DFT results

formula  space group  system  method  remark  result
Fr₂Cd₂O₃  C2/m  -  DFT (r2SCAN)  -  hole mass (along b) 0.97 m_e; hole mass (at 6° from a) 3.6 m_e; hole mass (at 6° from the normal to the ab plane) 9.6 m_e
Sr4GeS5  I4  -  optB88-vdW  -  calculated smallest direct gap 2.777 eV
PdV₂S₄  P1̄  -  r2SCAN+SOC  -  orbital moments (spins along [1 −0.55 −0.23], Pd) 0.002 μB; orbital moments (spins along [1 −0.55 −0.23], V) -0.026 μB
BiInIrO₆  P3̄1c  -  DFT (r2SCAN)  -  quadrupole coupling size (In) 117 MHz; highest NQR line (In) 19.5 MHz; field gradient Vzz (O) 7.30 ×10²¹ V/m²; field gradient's asymmetry (O) 0.83; quadrupole coupling size (O) 4.52 MHz; highest NQR line (O) 1.23 MHz
Pt7CuBi2Sb2  I4/mmm  -  DFT (r2SCAN)  -  bulk modulus 127 GPa
RbNaAgSb  P2₁/m  antimony-121 Mössbauer spectra  r2SCAN+rVV10  -  isomer shift against InSb (Sb) 1.08 mm/s; quadrupole coupling (Sb) -3.47 mm/s; field gradient Vzz (Sb) 7.92 ×10²¹ V/m²; field gradient's asymmetry (Sb) 0.96
Ag₆TaVS₈  P4̄m2  p-type conduction  r2SCAN+SOC  The undoped crystal's own electrons and holes change the coefficient by 10 μV/K or more up to 10¹⁸ per cm³ at 900 K, and the second set's often at heavier doping and lower temperature too. Those values hang on the gap, and on giving electrons and holes the same relaxation time. r2SCAN usually makes a gap too narrow. HSE06 gives these bands a gap of 1.84 eV  Seebeck coefficient at 600 K (doping 1e+18 per cm³) 679 μV/K; Seebeck coefficient at 600 K (doping 1e+19 per cm³) 482 μV/K; Seebeck coefficient at 600 K (doping 1e+20 per cm³) 291 μV/K; Seebeck coefficient at 600 K (doping 1e+21 per cm³) 120 μV/K
Ca₂Sb₂S₅  P2₁/c  v_Sb, atomic position 4e: 0.12, 0.74, 0.57  r2SCAN+rVV10 with HSE06 band edges  -  unpaired electrons (charge +1) 0.00; unpaired electrons (charge -1) 0.00; unpaired electrons (charge -2) 1; unpaired electrons (charge -3) 0.00
Ba₃AlAs₃  Pnma  -  r2SCAN+rVV10  -  formation energy -1.25 eV per atom
M-yttrium tantalate  C2/c  -  r2SCAN shifted to the HSE06 gap  -  onset of direct absorption at 1 per μm 6.03 eV; calculated onset above band gap 0.28 eV; onset of direct absorption at 10 per μm 6.27 eV; direct absorption at 589 nm 0.00 per μm; efficiency of an ideal solar cell 0.5 μm thick by direct absorption 0.0 %
Ti₂Ta₈Ir  C2/m  -  DFT (r2SCAN)  -  sizes of spin moments (with spin-orbit coupling, Ti) 0.24 μB
BaNiIrO₆  P312  -  hybrid DFT (HSE06)  -  electronic permittivity 6.66; refractive index 2.58; birefringence 0.887; reflectance below the gap 0.195; electronic polarisability 19.9 Å³ per formula unit
TaV₂B₄  Immm  -  DFT (r2SCAN)  -  shear modulus 236 GPa; Young's modulus 561 GPa; Poisson ratio 0.19; density 8.52 g/cm³; hydrostatic bulk modulus 298 GPa; universal anisotropy index 0.10
MgPd₄Au  Cmmm  -  DFT (r2SCAN)  -  mean Bader charge (Mg) 1.63 e; mean Bader charge (Pd) -0.24 e; mean Bader charge (Au) -0.66 e
BaCa₄Cd  P4/mmm  -  PET-OMAD-S (machine-learned potential)  without LO-TO splitting  highest zone-center phonon frequency 160 cm⁻¹
Ca₂Sn₃O₈  R3̄m  -  r2SCAN+rVV10  -  bulk modulus 125 GPa
LiMg₂InSe₄  Pmn2₁  Mg_In  r2SCAN+rVV10 with HSE06 band edges  further charges may be stable  zero phonon line (electron capture at charge 0) 2.28 eV; relaxation energy (electron capture at charge 0) 0.71 eV; mean phonon energy (electron capture at charge 0) 28 meV; lower bound on the Huang Rhys factor (electron capture at charge 0) 25.3; classical barrier to nonradiative capture (electron capture at charge 0) 0.87 eV; emission peak if radiative (electron capture at charge 0) 1.57 eV
Sc2Te3  Fddd  (100) surface, 8.1 Å film  DFT-LDA  doubtful: it includes the strain energy of another functional's geometry  surface energy 0.78 J/m²
Cd₂MgZn₃Se₆  P1  -  MVS  -  hole mass (harmonic mean over directions) 0.399 m_e
CsKLiI₃  Cmcm  -  r2SCAN+rVV10 shifted to the HSE06 gap  -  refractive index at long wavelengths 1.76; electronic permittivity 3.10; refractive index at 589 nm 1.80; birefringence at long wavelengths 0.004; birefringence at 589 nm 0.004; Abbe number 27
HfZr₂Ni₂Pd₂Sb₄  Pm  -  DFT (r2SCAN)  -  mean Bader charge (Hf) 1.65 e; mean Bader charge (Zr) 1.50 e; mean Bader charge (Ni) -0.45 e; mean Bader charge (Pd) -0.70 e; mean Bader charge (Sb) -0.59 e
Cs₆O₂Te  P31m  -  r2SCAN+rVV10  -  formation energy -1.20 eV per atom
Fr₂(O₂)F₆  P1  -  DFT (r2SCAN)  -  hole mass (along b) 0.77 m_e
Sr₃Pd₂Sn₃  C2/m  -  DFT (r2SCAN)  -  absorption of a small sphere in water (400 to 700 nm) 30 μm²/μm³; absorption of a small sphere in water (700 to 1350 nm) 6.8 μm²/μm³
RbBiO2  Pbcn  -  r2SCAN+rVV10  -  volume 20.3 Å³ per atom
Zr3Ti5Si4  Pm  -  DFT (r2SCAN)  -  mean distance from Zr to its 15 nearest neighbours 3.085 Å; mean distance from Ti to its 15 nearest neighbours 3.072 Å
PbMgC₂O₆  R3̄  keeping the BaMgC₂O₆ lattice  LDA+U  -  calculated band gap 4.13 eV
Nb₄SnC₂P  P6̄m2  (0001)-oriented surface, top layer Sn, then Nb  DFT (r2SCAN)  -  work function 5.08 eV
calcium zirconium borate  R3̄  T = 600 K  DFT (r2SCAN)  -  lattice thermal conductivity (a) 4.1 W/(m K); lattice thermal conductivity (b) 4.1 W/(m K); lattice thermal conductivity (c) 2.6 W/(m K)
trigonal TiSe₂ (0001)/trigonal GaPO₄ (0001)  -  -  r2SCAN+rVV10  this method failed a lab check: work of separation  work of separation 0.36 J/m²
GaNb₄Te₈  R3m  -  hybrid DFT (HSE06)  -  calculated band gap 0.70 eV
ilmenite-type magnesium metagermanate  R3̄  Ge_Mg  r2SCAN with HSE06 band edges  further charges may be stable  transition level above valence band (+2/0) 4.13 eV; transition level below conduction band (+2/0) 1.81 eV